First-principles data

With PBE, we obtain for LaGe2NbO6 (space group Amm2) a conventional cell volume (20 atoms) of 349.9 Å³ and a volume per atom of 17.50 Å³.
With r2SCAN, we obtain for In3Au2PtY2Gd (space group No. 38) a conventional cell volume (18 atoms) of 405.9 Å³.